DFT results

Compound; Space group; Theory; Remark; Result
Ru2CoCu; No. 25; DFT-r2SCAN; another spin order may be lower; net magnetic moment 2.49 μB per formula unit
CdNi2P2O8; No. 70; PBE+U; -; magnetic moment 0.00 μB per formula unit